DFT results

Crystal  Symmetry  Method  Unit cell volume (Z = 2) [Å³]  Volume per atom [Å³]
Zn2HfGeO6  P-1  r²SCAN  234.6  11.73